We ran SCAN on Ga2AlB2N5 (Imm2) and found that its theoretical minimum direct energy gap is 3.409 eV.
When RuRhSn4 (I4/mcm) is calculated with r²SCAN, the Fermi-level DOS including spin-orbit effects is 0.44 per eV per atom.